{"formula": "Er2BiS2", "sg": "I4/mmm", "xc": "r2SCAN", "remark": "doubtful", "V/N [Å³ per atom]": 27.5}
{"formula": "monoclinic Au2Ba3Sr", "sg": "C2/m, #12", "xc": "r2SCAN+rVV10", "total spin magnetic moment with spin-orbit coupling [μB per formula unit]": 0.31}
{"formula": "alpha-CuMoO4", "sg": "P-1", "xc": "r2SCAN shifted to the HSE06 gap", "refractive index n (λ → ∞)": 1.97, "electronic dielectric constant": 3.89, "refractive index at 589 nm": 2.02, "birefringence Δn at long wavelengths": 0.069, "optical anisotropy Δn (589 nm)": 0.078, "Abbe number Vd": 28}
{"formula": "Y4Cu2AuSb8", "sg": "I-42m", "xc": "r2SCAN", "compression modulus [GPa]": 73}
{"formula": "tetragonal Rh2Si2Yb", "sg": "I4/mmm, #139", "xc": "r2SCAN", "interband imaginary permittivity ε″ at 0.5 eV": 62, "interband imaginary permittivity ε″ at 0.75 eV": 50, "interband imaginary permittivity ε″ at 1 eV": 31, "interband imaginary permittivity ε″ at 1.25 eV": 34, "interband imaginary permittivity ε″ at 1.5 eV": 22, "interband imaginary permittivity ε″ at 2 eV": 16}
{"formula": "CuBeGaSe3", "sg": "Cm", "xc": "r2SCAN", "lattice thermal conductivity along the most conductive direction at 300 K (BTE, r2SCAN) [W m⁻¹ K⁻¹]": 12.18}
{"formula": "tetragonal Bi2SSc2Sr2", "sg": "I4/mmm, #139", "xc": "r2SCAN+rVV10", "C11 [GPa]": 115, "C12 [GPa]": 26.5, "C13 [GPa]": 19.2, "C33 [GPa]": 92.7, "C44 [GPa]": 18.7, "C66 [GPa]": 14.2}
{"formula": "BiN9", "sg": "R-3", "xc": "HSE06+D3", "conduction-band effective mass [m_0]": 1.50}